{"formula": "orthorhombic Ru2Te2Y5", "sg": "#63", "xc": "r²SCAN+rVV10", "Fermi-level density of states g(E_F) in the presence of SOC [per eV per atom]": 0.35}
{"formula": "trigonal N2O14S3Si", "sg": "#150", "xc": "the Bethe-Salpeter equation for an X-ray absorption spectrum (on r²SCAN's bands)", "N K-edge XANES first-peak cross section (BSE) [Mb]": 17.05}
{"formula": "monoclinic Al3Ca2Ni2", "sg": "#12", "xc": "DFT-r2SCAN", "d_NN(Ni–Al) [Å]": 2.43, "d_NN(Ca–Ni) [Å]": 2.83}
{"formula": "Cmcm BaZnOS(010) on Cmcm AgCuS(010)", "xc": "r²SCAN+rVV10 with HSE06 band edges", "barrier height for holes going from BaZnOS to AgCuS [eV]": -1.21, "barrier height for electrons going from AgCuS to BaZnOS [eV]": 1.04}
{"formula": "hexagonal MgNi6Sn", "sg": "#187", "xc": "DFT-r2SCAN", "d_NN(Ni–Ni) [Å]": 2.46, "d_NN(Mg–Ni) [Å]": 2.60, "d_NN(Ni–Sn) [Å]": 2.61}
{"formula": "rhombohedral Ga2MgS2Se2", "sg": "#166", "case": "magnesium vacancy, in the growth environment that most promotes this defect", "xc": "r²SCAN+rVV10 with HSE06 band edges", "ΔE_f(q = +1) with the Fermi energy at the VBM [eV]": 2.49, "ΔE_f(q = 0) with the Fermi energy at the VBM [eV]": 2.62, "ΔE_f(q = -1) with the Fermi energy at the VBM [eV]": 3.65, "ΔE_f(q = -2) with the Fermi energy at the VBM [eV]": 4.89}
{"formula": "rhombohedral Cd4S3Se", "sg": "#160", "case": "hole-type charge carriers", "xc": "HSE06 + SOC", "maximum power factor per unit relaxation time (PF/τ) for Seebeck magnitudes ≥ 100 μV/K at 600 K [×10¹⁰ W/(m K² s)]": 7.7, "maximum power factor per unit relaxation time (PF/τ) for Seebeck magnitudes ≥ 100 μV/K at 900 K [×10¹⁰ W/(m K² s)]": 18}
{"formula": "orthorhombic AgBrF3Rb2", "sg": "#38", "xc": "DFT-r2SCAN", "volume per atom [Å3/atom]": 23.2}
{"formula": "BaAu2SiSe3S", "sg": "P1", "xc": "HSE06 + SOC", "undoped Seebeck coefficient α at 900 K (scattering rate ∝ DOS) [μV K⁻¹]": -412}
{"formula": "tetragonal CaO5Sr4", "sg": "#87", "case": "n-type conduction", "xc": "HSE06 + SOC", "Seebeck coefficient α for a doping density of 1e+18/cm³ at 600 K [μV K⁻¹]": -608, "Seebeck coefficient α for a doping density of 1e+19/cm³ at 600 K [μV K⁻¹]": -410, "Seebeck coefficient α for a doping density of 1e+20/cm³ at 600 K [μV K⁻¹]": -219, "Seebeck coefficient α for a doping density of 1e+21/cm³ at 600 K [μV K⁻¹]": -67}
{"formula": "tetragonal Al5CoY", "sg": "#123", "xc": "DFT-r2SCAN", "lowest optical-branch frequency at the BZ center (negative for an imaginary mode) [cm⁻¹]": 164.9}
{"formula": "PbTiO3(100) (Pm-3m) with a CaZrO3(010) (Pnma) overlayer", "xc": "r²SCAN+rVV10 with HSE06 band edges", "barrier height for holes going from CaZrO3 to PbTiO3 [eV]": -1.07, "barrier height for electrons going from PbTiO3 to CaZrO3 [eV]": 1.86}
{"formula": "Zr", "sg": "Fm-3m", "case": "(110) surface, 11.0 Å film", "xc": "DFT (LDA)", "density of states N(E) averaged over approximately E_F ± 0.2 eV [states/eV per atom]": 1.640}
{"formula": "monoclinic Br6Sn2Tl", "sg": "#12", "xc": "r²SCAN+rVV10", "ħω_p (intraband, unscreened) [eV]": 2.74, "smallest principal Drude plasma energy ħω_p [eV]": 0.13, "lowest plasmon energy [eV]": 2.22, "interband transition threshold [eV]": 3.51, "transparency bandwidth above the plasmon resonance [eV]": 1.29, "percentage of solar radiation absorbed by an opaque slab [%]": 70}
{"formula": "rocksalt CaS", "sg": "#225", "case": "calcium vacancy", "xc": "r²SCAN with HSE06 band edges", "trap level E_t − E_v (−1/−2) [eV]": 1.01, "trap depth E_c − E_t (−1/−2) [eV]": 2.40}
{"formula": "triclinic F6NaNpRb2", "sg": "#2", "xc": "r²SCAN shifted to the HSE06 gap", "static index of refraction (electronic only)": 1.49, "ε_inf": 2.21, "refractive index at 589 nm": 1.50, "static electronic birefringence": 0.032, "Δn(589 nm)": 0.040, "lowest photon energy with direct absorption coefficient α_dir ≥ 1 μm⁻¹ [eV]": 4.42}